DFT results

SnSe:Na ([Na] = 10^20.2 cm⁻³, growth temperature 500 °C, anion share 0) / VASP (PBEsol) / log10 of the holes per cm³ 20.19 / log10 of the compensating charge per cm³ 18.04 / supersaturation -0.0308 eV